DFT results

H [Pa-3] was studied in HSE06+D3 (remark: doubtful: two programs disagree under rVV10), where its frequency of the lowest Γ-point optical mode (negative values denote imaginary frequencies) equals 97.52 cm⁻¹.
Within r²SCAN, Mg4TaNbN6 [Cm] (at 10 GPa) is found to have a frequency of the lowest Γ-point optical mode (negative values denote imaginary frequencies) of 143.9 cm⁻¹, an average electronic part of the relative permittivity of 5.879 and a polarization-averaged long-wavelength refractive index of 2.425.
Within MACE-MPA-0 (machine-learned potential), Zr3PdCu2Al3 [P-62m] is found to have a frequency of the lowest Γ-point optical mode (negative values denote imaginary frequencies) of 101.6 cm⁻¹.
KAuSe2 [P4/mbm] (-1% biaxial strain in the (100) plane) was studied in HSE06, where its frequency of the lowest Γ-point optical mode (negative values denote imaginary frequencies) equals 16.41 cm⁻¹.